Calculated properties

## CoPt3Ni4 [Imm2], +2% biaxial strain in the (100) plane
HSE06 results
calculated E_g: 0.00 eV